Computed values

compound & space group & method & result \\
\hline
In$_3$N$_8$Sc$_4$Y & No. 6 & DFT-PBEsol & cell volume (Z = 1) 193.8 Å³ \\
K2Mg2AsBi & P4mm & DFT-r2SCAN & cell volume 180.8 Å³; number of formula units Z 1 \\
perovskite yttrium orthoscandate & - & DFT-PBE & cell volume 250.3 Å³; number of formula units Z 4; volume per atom 12.51 Å³ \\
ordered AlAs$_{0.75}$Sb$_{0.25}$ & No. 6 & GFN1-xTB (tight binding) & cell volume (8 atoms) 179.8 Å³ \\
Cr$_2$Ni$_3$ & No. 139 & SevenNet-l3i5 (machine-learned potential) & cell volume (10 atoms) 108.9 Å³ \\
CaSiBr6 & R-3 & DFT-PBEsol & cell volume (hexagonal axes, Z = 3) 667.7 Å³ \\
M-yttrium orthotantalate & No. 15 & DFT-r2SCAN & cell volume 294.2 Å³; number of formula units Z 4; volume per atom 12.26 Å³ \\
AgHoTe$_2$ & No. 113 & r2SCAN+rVV10 & cell volume (8 atoms) 230.2 Å³; volume per atom 28.78 Å³ \\
Cu2CoGeSe4 & I-42m & DFT-PBEsol & cell volume (16 atoms) 328.7 Å³; volume per atom 20.54 Å³ \\
CH4N8O4 & Pc & r2SCAN+rVV10 & cell volume 329.5 Å³; number of atoms in the cell 34 \\
AlNNi$_2$Zr$_3$ & No. 227 & DFT-r2SCAN & cell volume 1668 Å³; number of atoms in the cell 112; volume per atom 14.89 Å³ \\
Cl$_6$Hf$_2$Na & No. 162 & PET-OMat-S (machine-learned potential) & cell volume 223.0 Å³; number of atoms in the cell 9 \\